thallium(I) chlorate (space group R3m), free holes
functional: r2SCAN+SOC
maximum S²σ/τ at 300 K: 26 ×10¹⁰ W/(m K² s)
maximum S²σ/τ at 600 K: 34 ×10¹⁰ W/(m K² s)
maximum S²σ/τ at 900 K: 32 ×10¹⁰ W/(m K² s)

Ba₂TiOF₆ (space group Cc), conduction electrons
functional: HSE06+SOC
maximum S²σ/τ at 300 K: 24 ×10¹⁰ W/(m K² s)
maximum S²σ/τ at 600 K: 28 ×10¹⁰ W/(m K² s)
maximum S²σ/τ at 900 K: 30 ×10¹⁰ W/(m K² s)

Ca4GeSi (space group R-3m), holes
functional: r2SCAN+SOC
remark: The undoped crystal's own electrons and holes change the coefficient by 10 μV/K or more up to 10¹⁹ per cm³ at 600 K and up to 10²⁰ at 900 K, and the second set's often at heavier doping and lower temperature too. Those values, of which some even have their sign reversed, hang on the gap, and on giving electrons and holes the same relaxation time. r2SCAN usually makes a gap too narrow
maximum S²σ/τ at 300 K: 42 ×10¹⁰ W/(m K² s)
maximum S²σ/τ at 600 K: 51 ×10¹⁰ W/(m K² s)
maximum S²σ/τ at 900 K: 56 ×10¹⁰ W/(m K² s)

Cu₂InAlTe₄ (space group I-42m), free holes
functional: HSE06+SOC
maximum PF/τ at 900 K with a Seebeck coefficient of at least 100 μV/K in magnitude: 34 ×10¹⁰ W/(m K² s)

Ag8SF6 (space group R-3), holes
functional: HSE06+SOC
maximum S²σ/τ at 300 K: 20 ×10¹⁰ W/(m K² s)
maximum S²σ/τ at 600 K: 29 ×10¹⁰ W/(m K² s)
maximum S²σ/τ at 900 K: 30 ×10¹⁰ W/(m K² s)

In₂AlAsSe₃ (space group Cm), conduction electrons
functional: r2SCAN+SOC
maximum PF/τ at 300 K with a Seebeck coefficient of at least 100 μV/K in magnitude: 1.6 ×10¹⁰ W/(m K² s)
maximum PF/τ at 600 K with a Seebeck coefficient of at least 100 μV/K in magnitude: 4.3 ×10¹⁰ W/(m K² s)
maximum PF/τ at 900 K with a Seebeck coefficient of at least 100 μV/K in magnitude: 11 ×10¹⁰ W/(m K² s)

ordered Mg₀.₇₅Cd₀.₂₅O (space group Pmmm), conduction electrons
functional: HSE06+SOC
maximum S²σ/τ at 300 K: 2.3 ×10¹⁰ W/(m K² s)
maximum S²σ/τ at 600 K: 6.4 ×10¹⁰ W/(m K² s)
maximum S²σ/τ at 900 K: 12 ×10¹⁰ W/(m K² s)

La₂NSeF (space group C2/m), conduction electrons
functional: HSE06+SOC
maximum S²σ/τ at 300 K: 5.9 ×10¹⁰ W/(m K² s)
maximum S²σ/τ at 600 K: 15 ×10¹⁰ W/(m K² s)
maximum S²σ/τ at 900 K: 22 ×10¹⁰ W/(m K² s)